First-principles data

Q: What does DFT-r2SCAN give for Ce₄Si₃S₁₂ (space group No. 161)?
A: The Vzz(Si) is 2.02 ×10²¹ V/m² and the silicon electric field gradient (EFG) asymmetry parameter is 0.70.

Task: estimate the DFT-r2SCAN result for LiMo₂O₅(AsO₄) (space group No. 59).
Answer: Vzz(Li) 0.086 ×10²¹ V/m², lithium electric field gradient (EFG) asymmetry parameter 0.22, unsigned quadrupole coupling constant (QCC) of Li 0.083 MHz, highest-frequency Li NQR line 0.042 MHz, Vzz(Mo) 7.42 ×10²¹ V/m² and molybdenum electric field gradient (EFG) asymmetry parameter 0.01

Task: estimate the DFT-r2SCAN result for NbW₂MoB₄ (space group No. 38).
Answer: Vzz(Nb) 0.91 ×10²¹ V/m², niobium electric field gradient (EFG) asymmetry parameter 0.44, unsigned quadrupole coupling constant (QCC) of Nb 7.00 MHz, highest-frequency Nb NQR line 1.15 MHz, Vzz(W) 4.93 ×10²¹ V/m² and tungsten electric field gradient (EFG) asymmetry parameter 0.75

Task: estimate the DFT-r2SCAN result for Zr4PdGa (space group I422).
Answer: Vzz(Zr) -6.47 ×10²¹ V/m², zirconium electric field gradient (EFG) asymmetry parameter 0.54, unsigned quadrupole coupling constant (QCC) of Zr 27.5 MHz, highest-frequency Zr NQR line 7.86 MHz, Vzz(Pd) -2.67 ×10²¹ V/m² and palladium electric field gradient (EFG) asymmetry parameter 0.00

Task: estimate the r2SCAN+rVV10 result for Tl₂AgRuCl₆ (space group No. 12).
Answer: Vzz(Ag) -1.85 ×10²¹ V/m² and silver electric field gradient (EFG) asymmetry parameter 0.18

Q: What does DFT-r2SCAN give for Pb₂OsO₅(OH) (space group No. 8)?
A: The Vzz(Pb) is -10.0 ×10²¹ V/m², the lead electric field gradient (EFG) asymmetry parameter is 0.89, the Vzz(H) is 3.63 ×10²¹ V/m², the hydrogen electric field gradient (EFG) asymmetry parameter is 0.02, the unsigned quadrupole coupling constant (QCC) of H is 0.251 MHz and the highest-frequency H NQR line is 0.190 MHz.

Task: estimate the DFT-r2SCAN result for Sm₃CuSnS₇ (space group No. 173).
Answer: Vzz(Cu) 9.03 ×10²¹ V/m², copper electric field gradient (EFG) asymmetry parameter 0.00, unsigned quadrupole coupling constant (QCC) of Cu 48.0 MHz, highest-frequency Cu NQR line 24.0 MHz, Vzz(Sn) -2.95 ×10²¹ V/m² and tin electric field gradient (EFG) asymmetry parameter 0.00

Q: What does DFT-r2SCAN give for La₃Ir₂PdSn₃ (space group No. 189)?
A: The Vzz(La) is -9.91 ×10²¹ V/m², the unsigned quadrupole coupling constant (QCC) of La is 49.4 MHz, the highest-frequency La NQR line is 10.5 MHz and the palladium electric field gradient (EFG) asymmetry parameter is 0.00.

Q: What does DFT-r2SCAN give for Pd15Sn4Sb (space group P4/mmm)?
A: The Vzz(Sb) is 1.58 ×10²¹ V/m², the antimony electric field gradient (EFG) asymmetry parameter is 0.00, the unsigned quadrupole coupling constant (QCC) of Sb is 20.8 MHz and the highest-frequency Sb NQR line is 6.24 MHz.

Task: estimate the DFT-r2SCAN result for AuSb(PO₄)₂ (space group No. 12).
Answer: Vzz(Sb) -5.13 ×10²¹ V/m², antimony electric field gradient (EFG) asymmetry parameter 0.37, unsigned quadrupole coupling constant (QCC) of Sb 67.3 MHz, highest-frequency Sb NQR line 19.7 MHz, Vzz(P) -4.08 ×10²¹ V/m² and phosphorus electric field gradient (EFG) asymmetry parameter 0.34

Task: estimate the DFT-r2SCAN result for CaAc2Si2 (space group P4/mbm).
Answer: Vzz(Si) 2.75 ×10²¹ V/m² and silicon electric field gradient (EFG) asymmetry parameter 0.18

Task: estimate the DFT-r2SCAN result for La2Co4Ge3P (space group P4mm).
Answer: Vzz(P) 4.92 ×10²¹ V/m² and phosphorus electric field gradient (EFG) asymmetry parameter 0.00

Task: estimate the DFT-r2SCAN result for CaRuPdSi₂ (space group No. 119).
Answer: Vzz(Ca) -1.80 ×10²¹ V/m², calcium electric field gradient (EFG) asymmetry parameter 0.00, unsigned quadrupole coupling constant (QCC) of Ca 1.78 MHz, highest-frequency Ca NQR line 0.381 MHz, Vzz(Ru) -2.36 ×10²¹ V/m² and ruthenium electric field gradient (EFG) asymmetry parameter 0.00

Task: estimate the DFT-r2SCAN result for Ca₃Zn₂Sn₇ (space group No. 10).
Answer: Vzz(Zn) -1.49 ×10²¹ V/m², zinc electric field gradient (EFG) asymmetry parameter 0.98, unsigned quadrupole coupling constant (QCC) of Zn 4.40 MHz and highest-frequency Zn NQR line 1.17 MHz

Q: What does DFT-r2SCAN give for Zr₆PtGa (space group No. 200)?
A: The Vzz(Zr) is 13.1 ×10²¹ V/m², the zirconium electric field gradient (EFG) asymmetry parameter is 0.55, the unsigned quadrupole coupling constant (QCC) of Zr is 55.8 MHz, the highest-frequency Zr NQR line is 15.9 MHz, the Vzz(Pt) is 0.00 ×10²¹ V/m² and the Vzz(Ga) is 0.00 ×10²¹ V/m².

Task: estimate the r2SCAN+rVV10 result for germanium(II) sulfide (space group No. 11).
Answer: Vzz(Ge) -8.46 ×10²¹ V/m², germanium electric field gradient (EFG) asymmetry parameter 0.53, unsigned quadrupole coupling constant (QCC) of Ge 40.1 MHz, highest-frequency Ge NQR line 6.53 MHz, Vzz(S) -3.42 ×10²¹ V/m² and sulfur electric field gradient (EFG) asymmetry parameter 0.81

Task: estimate the DFT-r2SCAN result for La3RhIrPdSn3 (space group P-6).
Answer: Vzz(Pd) 18.5 ×10²¹ V/m², palladium electric field gradient (EFG) asymmetry parameter 0.00, unsigned quadrupole coupling constant (QCC) of Pd 295 MHz, highest-frequency Pd NQR line 88.4 MHz, Vzz(Sn) 10.1 ×10²¹ V/m² and tin electric field gradient (EFG) asymmetry parameter 0.98

Task: estimate the DFT-r2SCAN result for CuAuSbTe (space group R-3m).
Answer: Vzz(Cu) 1.86 ×10²¹ V/m², copper electric field gradient (EFG) asymmetry parameter 0.00, unsigned quadrupole coupling constant (QCC) of Cu 9.90 MHz, highest-frequency Cu NQR line 4.95 MHz, Vzz(Te) 2.87 ×10²¹ V/m² and tellurium electric field gradient (EFG) asymmetry parameter 0.00

Q: What does r2SCAN+U give for Y₂MnSnO₆ (space group No. 146)?
A: The Vzz(Mn) is 2.37 ×10²¹ V/m², the manganese electric field gradient (EFG) asymmetry parameter is 0.01, the unsigned quadrupole coupling constant (QCC) of Mn is 18.9 MHz, the highest-frequency Mn NQR line is 5.68 MHz, the Vzz(Sn) is 2.00 ×10²¹ V/m² and the tin electric field gradient (EFG) asymmetry parameter is 0.01.

Task: estimate the r2SCAN+rVV10 result for K2NaAlSb2 (space group Ibam).
Answer: Vzz(K) -1.08 ×10²¹ V/m², potassium electric field gradient (EFG) asymmetry parameter 0.03, unsigned quadrupole coupling constant (QCC) of K 1.58 MHz, highest-frequency K NQR line 0.788 MHz, Vzz(Na) 0.74 ×10²¹ V/m² and sodium electric field gradient (EFG) asymmetry parameter 0.24

Task: estimate the DFT-r2SCAN result for FeNi₃Pt (space group No. 2).
Answer: Vzz(Fe) -0.99 ×10²¹ V/m²

Task: estimate the r2SCAN+rVV10 result for La₂YScO (space group No. 123).
Answer: Vzz(La) -13.2 ×10²¹ V/m², lanthanum electric field gradient (EFG) asymmetry parameter 0.19, unsigned quadrupole coupling constant (QCC) of La 65.9 MHz, highest-frequency La NQR line 14.1 MHz, Vzz(Y) -13.2 ×10²¹ V/m² and yttrium electric field gradient (EFG) asymmetry parameter 0.00

Q: What does r2SCAN+rVV10 give for tetragonal caesium lead bromide?
A: The Vzz(Cs) is 6.04 ×10²¹ V/m², the cesium electric field gradient (EFG) asymmetry parameter is 0.59, the unsigned quadrupole coupling constant (QCC) of Cs is 0.501 MHz, the highest-frequency Cs NQR line is 0.103 MHz, the Vzz(Pb) is 3.43 ×10²¹ V/m² and the lead electric field gradient (EFG) asymmetry parameter is 0.00.

Task: estimate the r2SCAN+rVV10 result for Sr₃InAs₃ (space group No. 64).
Answer: Vzz(In) -5.43 ×10²¹ V/m², indium electric field gradient (EFG) asymmetry parameter 0.57, unsigned quadrupole coupling constant (QCC) of In 101 MHz and highest-frequency In NQR line 16.4 MHz